| formula | space group | method | result |
|---|---|---|---|
| NbPdGe | Pnma, no. 62 | r2SCAN+SOC | unit cell volume (12 atoms) 190.3 Å³ |
| CsLiSnBr₄Cl₂ | C2, no. 5 | PET-MAD-S 1.6 (machine-learned potential) | volume of the unit cell (Z = 2) 640.0 Å³ |